Compound	Symmetry	Functional	Result
K2B4O7	P-1	GGA-PBEsol	unit cell volume (52 atoms) 623.0 Å³
Sc2InO	R-3m	r²SCAN	unit cell volume (hexagonal axes) 201.1 Å³; number of formula units Z 3; volume per atom 16.76 Å³
TlGaO3	P63/mmc	r²SCAN	unit cell volume 122.7 Å³; number of formula units Z 2
antiperovskite Mg3NAs	Pm-3m	r²SCAN	unit cell volume 73.95 Å³; number of formula units Z 1
Y2HfZrRh12	I4/mmm	r²SCAN	unit cell volume 501.5 Å³; number of formula units Z 2; volume per atom 15.67 Å³
Nb2MoAl	P4/mmm	GGA-PBEsol	unit cell volume (4 atoms) 65.85 Å³; volume per atom 16.46 Å³
MnNi3PtCu	C2	r²SCAN	unit cell volume (12 atoms) 145.6 Å³
ScNbO4	Cmmm	MACE-MPA-0 (machine-learned potential)	unit cell volume (Z = 2) 147.7 Å³; volume per atom 12.30 Å³
LiMn3Cl8	C2/m	r2SCAN+U+rVV10	unit cell volume (24 atoms) 527.3 Å³; volume per atom 21.97 Å³
In2Ga2BAs5	Cm	GGA-PBEsol	unit cell volume (20 atoms) 451.3 Å³
Au3Zn2Al	Cmmm	GGA-PBEsol	unit cell volume (Z = 2) 185.9 Å³; volume per atom 15.49 Å³
Fe2LuSi2	I4/mmm	GGA-PBE	unit cell volume (10 atoms) 145.6 Å³
Sc2CoCu	Fm-3m	r2SCAN+rVV10	unit cell volume (Z = 4) 258.2 Å³
KYHgSe3	Cmcm	r2SCAN+rVV10	unit cell volume (24 atoms) 672.5 Å³; volume per atom 28.02 Å³
Mg2AgInSe4	I-42m	GGA-PBEsol	unit cell volume 427.0 Å³; number of formula units Z 2
Bi5O2S5	C2/m	r²SCAN	unit cell volume (Z = 2) 551.3 Å³